| formula | space group | functional | lightness (L*) | CIELAB a* | CIELAB b* | CIELAB chroma |
|---|---|---|---|---|---|---|
| ScPd8Sn2 | Immm | r2SCAN | 79 | 3 | 0.00 | 3 |